RbNaTlBi, (11-20) film, about 11 Å thick (on the ordered crystal's own axes), with Li for the outermost Na by HSE06 → ionisation energy 3.25 eV
Rh<sub>2</sub>RuCo (P4/mmm, #123) by r2SCAN → 11 component of the elastic stiffness tensor in Voigt notation 496 GPa, 12 component of the elastic stiffness tensor in Voigt notation 105 GPa, 13 component of the elastic stiffness tensor in Voigt notation 182 GPa, 33 component of the elastic stiffness tensor in Voigt notation 381 GPa, 44 component of the elastic stiffness tensor in Voigt notation 181 GPa, 66 component of the elastic stiffness tensor in Voigt notation 116 GPa
In<sub>4</sub>Rb (I4/mmm, #139), (100) face by r2SCAN → WF 3.40 eV
LaFI<sub>2</sub>, free-standing 2D crystal, two layers, parallel, I over I by LDA (VWN) → theoretical direct band gap 2.518 eV
AlHf<sub>4</sub>TiC<sub>2</sub> (P-6m2, #187) by HSE06 (remark: without LO-TO splitting) → maximum zone-center phonon frequency (no LO-TO splitting) 595 1/cm
Rh<sub>2</sub>HgSe<sub>4</sub> (Fd-3m, #227), mercury interstitial, in the growth that favours it most by r²SCAN with HSE06 band edges → formation energy at the VBM for charge state +1 1.51 eV, formation energy at the VBM for charge state 0 2.10 eV, formation energy at the VBM for charge state -1 3.38 eV, formation energy at the VBM for charge state -2 4.80 eV
TmSiO (R-3m) by a learned potential, on a structure that the potential relaxed and DFT didn't → V<sub>MLIP</sub> (MLIP-relaxed geometry, not DFT-relaxed) 16.36 Å3/atom, E<sub>f</sub> (MLIP energy and geometry, not DFT-relaxed) -2.361 eV per atom, ML-potential decomposition energy (negative if stable, structure relaxed by the potential and not by DFT) 19 meV/atom
CeKRb<sub>2</sub>Cl<sub>8</sub> (P-1, #2) by r²SCAN+rVV10 → VB effective density of states at 300 K 3.6e+20 cm^-3, ΔE to next VB (same spin) 0.59 eV, splitting between the highest spin-up and highest spin-down valence states 0.45 eV
scheelite-type barium tungsten oxide (I4<sub>1</sub>/a, #88), at 600 K by r2SCAN → lattice thermal conductivity κ<sub>L</sub> 1.4 W/mK, lattice thermal conductivity without isotope scattering 1.4 W/mK, phonon thermal conductivity for a grain size of 100 nm 1.2 W/mK, phonon thermal diffusivity D<sub>ph</sub> 0.61 mm²/s, C<sub>V</sub> per unit volume 2.26 MJ/(m³ K), C<sub>v</sub>-weighted anharmonic phonon linewidth as % of frequency 5.4
SnRhLa<sub>4</sub> (P2<sub>1</sub>/m, #11) by r2SCAN → DOS(E<sub>F</sub>) (with SOC) 0.69 per eV per atom
Na2PbPuCl8 (P2/m) by r²SCAN+rVV10 → shortest Pu–Cl bond length 2.60 Å, shortest Na–Cl bond length 2.68 Å, shortest Pb–Cl bond length 2.76 Å
MnCo<sub>2</sub>Se<sub>6</sub> (C2/m, #12) by r²SCAN+rVV10 → ΔE<sub>f</sub> -0.41 eV per atom
2D heterostructure SnO/MoTeSe by r²SCAN+rVV10 with HSE06 band edges (remark: this method failed a lab check: barrier for holes) → valence band step from the top layer to the bottom layer 0.459 eV
ZnAlMn<sub>2</sub> (P4/mmm, #123) by SevenNet-0 (machine-learned potential) → G<sub>VRH</sub> 27.15 GPa, E<sub>VRH</sub> 74.45 GPa, single-crystal elastic constant C11 127.5 GPa, single-crystal elastic constant C12 72.64 GPa, single-crystal elastic constant C13 94.37 GPa, single-crystal elastic constant C33 95.48 GPa
PtSi2 (Pnnm) by TM (remark: doubtful: it includes the strain energy of another functional's geometry) → ΔE<sub>f</sub> -0.45 eV per atom
RuLu<sub>2</sub>B<sub>6</sub> (Pbam, #55) by r2SCAN → density 9.38 g/cm3, energy above the convex hull of competing phases -75 meV/atom, cohesive energy (E<sub>coh</sub>) 6.58 eV per atom, DOS(E<sub>F</sub>) 0.09 per eV per atom
InLa<sub>4</sub>Ge<sub>3</sub> (Pmm2, #25) by r2SCAN → modulus of rigidity (G) 36.6 GPa, E-modulus 91.8 GPa, Poisson coefficient 0.25, density 6.47 g/cm3, bulk modulus (K) 62.1 GPa, universal anisotropy factor A<sub>U</sub> 0.56
ZnIr<sub>2</sub>Si (Cmcm, #63) by r2SCAN → Im ε<sub>inter</sub> at ħω = 3 eV 11, Im ε<sub>inter</sub> at ħω = 5 eV 9.3
YLa<sub>3</sub>Ca<sub>2</sub>Te<sub>6</sub> (C2/m, #12) by r²SCAN+rVV10 → Te 5p PDOS per atom integrated over occupied states 4.7, occupied Te 5p band centre relative to E<sub>F</sub> -4.03 eV
Co<sub>2</sub>ZnCl<sub>6</sub> (C2/c, #15) by r²SCAN+U+rVV10 → Néel temperature 10 K, T<sub>MFA</sub> 26 K, Curie–Weiss temperature -29 K, energy width of the spin-wave spectrum 4.4 meV, highest magnon speed 1.8 km s⁻¹, min. magnon speed 1.1 km s⁻¹
AmSe (Fm-3m, #225) by r²SCAN+rVV10 → modulus of the Am atomic spin moment with SO coupling 6.26 μ_B, total spin moment (SOC included) 6.78 μB per formula unit
4H-carborundum (P6<sub>3</sub>mc, #186), defect pair of silicon-site beryllium and silicon-site magnesium by HSE06 (remark: Be_Si–Mg_Si(-4) may not be converged; shallow levels aren't counted) → q<sub>min</sub> (most negative stable charge) -4 e
K<sub>2</sub>BiWO<sub>8</sub>P (Ibca, #73) by r2SCAN → DOS effective mass m<sub>d</sub>* of the conduction band 3.7 m_e, conduction band effective density of states N<sub>c</sub> at 300 K 1.8e+20 cm^-3, energy difference between the first and second conduction bands 0.01 eV, hole effective mass 2.4 m_e, m<sub>h</sub>* (DOS) 9.5 m_e, VB effective density of states at 300 K 7.4e+20 cm^-3
GaIn<sub>6</sub>As<sub>7</sub> (I-4m2, #119) by PBEsol → theoretical HOMO-LUMO energy gap ΔE<sub>HL</sub> 0.000 eV
CaSrGe (P4/nmm, #129) by HSE06 → theoretical direct band gap 1.137 eV
InZn<sub>2</sub> (P6<sub>3</sub>/mmc, #194) by r2SCAN → indium electric field gradient (V<sub>zz</sub>) 6.95 ×10²¹ V/m², EFG asymmetry (In) 0.00, In quadrupolar coupling magnitude 130 MHz, highest zero-field quadrupole resonance frequency of the In nuclei 21.6 MHz
orthorhombic perovskite calcium hafnium oxide by r2SCAN → CBM effective mass 0.95 m_e
Bi<sub>2</sub>Te<sub>2</sub>Se(0001) covered by MoSi<sub>2</sub>(110) by r²SCAN+rVV10 → shortest interatomic distance across the interface 2.76 Å, interface dipole Δ -0.156 eV
PdMg<sub>6</sub>O<sub>8</sub> (Fm-3m, #225), free holes by r²SCAN + spin-orbit coupling (remark: The holes are so heavy that they may hop rather than move in bands, which the calculation assumes) → S (900 K, doping 1e+18 cm⁻³) 927 μV K⁻¹, S (900 K, doping 1e+19 cm⁻³) 729 μV K⁻¹, S (900 K, doping 1e+20 cm⁻³) 531 μV K⁻¹, S (900 K, doping 1e+21 cm⁻³) 335 μV K⁻¹
Cu2HgO4 (I41/a), interstitial Cu by r²SCAN with HSE06 band edges (remark: further charges may be stable) → (2+/+) level relative to the valence band maximum 0.88 eV, (2+/+) level's depth below the conduction band minimum 0.73 eV
Ti<sub>2</sub>Fe<sub>2</sub>Rh<sub>2</sub>SiAl (P-4m2, #115) by PBEsol → single-crystal elastic constant C13 199.4 GPa, single-crystal elastic constant C33 270.8 GPa, single-crystal elastic constant C44 111.3 GPa, maximum site-projected spin moment 0.501 μ_B, Voigt-Reuss-Hill Poisson ratio ν<sub>VRH</sub> 0.350, polycrystalline P-wave velocity 6.472 km s⁻¹
ZnZr6N4 (Cmcm) by r2SCAN → unscreened free-carrier plasma energy ħω_p 3.20 eV, smallest principal value of unscreened ħω_p 2.16 eV, lowest bulk plasmon energy 15.73 eV, localised surface plasmon Q factor (−ε<sub>1</sub>/ε<sub>2</sub>) for 633 nm light 0.21, solar absorptivity of the opaque material 42 %, T<sub>lum</sub> (film thickness 10 nm) 27 %